Calculated properties

InAl3P3Sb (Pmm2), ε_biax = +3% in the (001) plane, all other strains zero / HSE (remark: without LO-TO splitting) / highest Γ-point phonon frequency: 406 cm^-1
Sr2AlRuO6 (Fm-3m) / r²SCAN (remark: without LO-TO splitting) / highest Γ-point phonon frequency: 821 cm^-1
Hf2N2Se (Immm) / SevenNet-l3i5 (machine-learned potential) (remark: without LO-TO splitting) / highest Γ-point phonon frequency: 614 cm^-1
KLaTi2O6 (C2/m) / SevenNet-0 (machine-learned potential) (remark: without LO-TO splitting) / highest Γ-point phonon frequency: 802 cm^-1
Y3GaO6 (Cmc21) / PBE0 (remark: without LO-TO splitting) / highest Γ-point phonon frequency: 685 cm^-1
Mn4GaC2As (P-6m2) / PET-OMat-S (machine-learned potential) (remark: without LO-TO splitting) / highest Γ-point phonon frequency: 582 cm^-1
L12 CrPt3 (Pm-3m) / PET-OMat-S (machine-learned potential) (remark: without LO-TO splitting) / highest Γ-point phonon frequency: 198 cm^-1
Hf2TiTe6 (P-3m1) / r²SCAN+D3(BJ) (remark: without LO-TO splitting) / highest Γ-point phonon frequency: 254 cm^-1
ScCu7O12 (Im-3) / MACE-MPA-0 (machine-learned potential) (remark: without LO-TO splitting) / highest Γ-point phonon frequency: 530 cm^-1
Be2SnSiP4 (I-4) / MACE-MPA-0 (machine-learned potential) (remark: without LO-TO splitting) / highest Γ-point phonon frequency: 547 cm^-1
SrYScTe4 (P2/m), +0.8% biaxial strain in the (001) plane / GGA-PBEsol (remark: without LO-TO splitting) / highest Γ-point phonon frequency: 219 cm^-1
FeCo2Ga (Fm-3m), +1.5% uniaxial deformation along [111], cell otherwise fixed / CHGNet 0.3.0 (machine-learned potential) (remark: without LO-TO splitting) / highest Γ-point phonon frequency: 148 cm^-1